Computed values

With HSE06, we obtain for AlHg2PSe2 (space group No. 9) a volume of the unit cell (Z = 4) of 630.2 Å³.